Simulation summary

Compound  Space group  Functional  Remark  Magnetic moment [μB/formula unit]
W$_3$VS$_5$Se$_3$  P3m1, trigonal  optB88-vdW  another spin order may be lower  0.84
BaV$_4$O$_9$  Pmmn, orthorhombic  DFT-PBEsol  another spin order may be lower  4.00
CoPd  R$\bar{3}$m, rhombohedral  DFT-r2SCAN  -  2.26
B1 CeN  -  r2SCAN+D4  -  0.7
Ba$_4$AmRu$_3$O$_{12}$  C2/m, monoclinic  DFT-r2SCAN  -  0.00
FeScRu$_2$O$_8$  P2/c, monoclinic  r2SCAN+U  -  0.00
Zr$_4$NbRu$_5$  P4/mmm, tetragonal  DFT-r2SCAN  -  0.18
kambaldaite (NaNi$_4$(CO$_3$)$_3$(OH)$_3$·3H$_2$O)  -  r2SCAN+U+rVV10  -  0.00
BaNi$_2$Fe$_2$N$_4$  Cmmm, orthorhombic  DFT-r2SCAN  -  0.00
triclinic NiV$_2$O$_6$  -  r2SCAN+U  -  2.00
Sn$_2$O(PO$_4$)$_2$  C2/m, monoclinic  DFT-r2SCAN  -  0.00
Nd$_3$GaN  Pm$\bar{3}$m, cubic  DFT-PBE  4f moments left out  0.00